| crystal | space group | case | theory | remark | result |
|---|---|---|---|---|---|
| lead(II) oxide (PbO) | Fm3̄m | - | DFT (LDA) | - | longitudinal speed of sound in a polycrystal 3.882 km/s; transverse speed of sound in a polycrystal 1.945 km/s; elastic Debye temperature 253.2 K |
| LaAuTeS | R3̄m | conduction electrons | r2SCAN + SOC | The undoped crystal's own electrons and holes change the coefficient by 10 μV/K or more up to 10¹⁹ per cm³ at 300 K, up to 10¹⁹ at 600 K and up to 10¹⁹ at 900 K, and the second set's often at heavier doping and lower temperature too. Those values hang on the gap, and on giving electrons and holes the same relaxation time. r2SCAN can close a real gap | Seebeck coefficient at 300 K (doping 1e+18 per cm³) -41 μV/K; Seebeck coefficient at 300 K (doping 1e+19 per cm³) -90 μV/K; Seebeck coefficient at 300 K (doping 1e+20 per cm³) -22 μV/K |
| Li₂CdTiO₄ | I4̄ | - | DFT-HSE06 | - | calculated band gap 4.67 eV |
| SnSb₃(PO₄)₄ | Pm | - | DFT-r2SCAN | - | field gradient Vzz (Sn) -10.8 ×10²¹ V/m²; field gradient's asymmetry (Sn) 0.36 |
| Ca₁₁Fe₂N₁₀ | Cm | - | DFT-r2SCAN | - | energy above hull 38 meV/atom; cohesive energy 4.38 eV/atom; density 2.87 g/cm³ |
| VMo4Rh5 | Pmmm | - | DFT-r2SCAN | - | states at the Fermi level 0.61 per eV per atom |
| Pd₈AlP₂ | C2/m | - | DFT-r2SCAN | - | resistivity times mean free path along worst axis 20.7 ×10⁻¹⁶ Ω m² |
| Y₂SiI₂ | P3̄m1 | - | r2SCAN+rVV10 shifted to the HSE06 gap | - | calculated onset above band gap 0.46 eV; onset of direct absorption at 10 per μm 0.94 eV; efficiency of an ideal solar cell 0.5 μm thick by direct absorption 7.9 % |
| Co₄Pt₅ | I4/mmm | (100) facet, terminated by 3 Pt, with Co₂Pt beneath | DFT-r2SCAN | - | work function 5.01 eV |
| SrCaCd₂O₄ | Cmmm | - | DFT-r2SCAN | - | nearest neighbours (Ca–O) 2.35 Å; nearest neighbours (Cd–O) 2.41 Å; nearest neighbours (Sr–O) 2.47 Å |
| ZnMnGa4Se8 | C2 | - | r2SCAN+rVV10 | - | rms displacement along one axis at 298 K (Zn) 0.115 Å; rms displacement along one axis at 298 K (Mn) 0.118 Å; rms displacement along one axis at 298 K (Ga) 0.105 Å; rms displacement along one axis at 298 K (Se) 0.104 Å |
| spinel zinc cobaltite | - | temperature: 300 | r2SCAN+U+rVV10 | - | lattice thermal conductivity in its best direction at 300 K by the Boltzmann equation in r2SCAN+U 63.81 W/(m K); mean lattice thermal conductivity with one isotope of each element at 300 K by the Boltzmann equation in r2SCAN+U 66.41 W/(m K); share of the heat-carrying phonons' scattering that is by four-phonon collisions at 300 K by the Boltzmann equation in r2SCAN+U 4.0 %; free path beyond which half of the heat is carried at 300 K by the Boltzmann equation in r2SCAN+U 248.0 nm; lattice thermal conductivity along a at 300 K by the Boltzmann equation in r2SCAN+U 63.81 W/(m K); lattice thermal conductivity along b at 300 K by the Boltzmann equation in r2SCAN+U 63.81 W/(m K) |